Computed values

Q: What does r²SCAN give for trigonal CsRb$_{2}$K(TeO$_{3}$)$_{2}$ (No. 150)?
A: The abs(C$_{Q}$) for Rb is 8.14 MHz, the highest-frequency Rb NQR line is 4.07 MHz, the potassium electric field gradient (V$_{zz}$) is -0.58 ×10²¹ V/m², the asymmetry parameter η of the K EFG tensor is 0.00, the abs(C$_{Q}$) for K is 0.841 MHz and the highest-frequency K NQR line is 0.420 MHz.